We ran HSE06 + spin-orbit coupling on electrons in CaHf(BO3)2 (R-3) and found that its maximum power factor per unit relaxation time (PF/τ) at 300 K is 15 ×10¹⁰ W/(m K² s), its maximum power factor per unit relaxation time (PF/τ) at 600 K is 30 ×10¹⁰ W/(m K² s) and its maximum power factor per unit relaxation time (PF/τ) at 900 K is 34 ×10¹⁰ W/(m K² s).

When holes in Sr5Bi3F (I4/mcm) is calculated with HSE06 + spin-orbit coupling, the peak thermoelectric power factor per relaxation time at 600 K for a thermopower magnitude of 100 μV/K or more is 6.4 ×10¹⁰ W/(m K² s).

We ran HSE06 + spin-orbit coupling on electrons in HgGa4As4Se (R3m) and found that its maximum power factor per unit relaxation time (PF/τ) at 300 K is 0.94 ×10¹⁰ W/(m K² s) and its maximum power factor per unit relaxation time (PF/τ) at 900 K is 11 ×10¹⁰ W/(m K² s).

We ran HSE06 + spin-orbit coupling on holes in SrZrSiO5 (C2/c) and found that its maximum power factor per unit relaxation time (PF/τ) at 300 K is 31 ×10¹⁰ W/(m K² s), its maximum power factor per unit relaxation time (PF/τ) at 600 K is 40 ×10¹⁰ W/(m K² s) and its maximum power factor per unit relaxation time (PF/τ) at 900 K is 41 ×10¹⁰ W/(m K² s).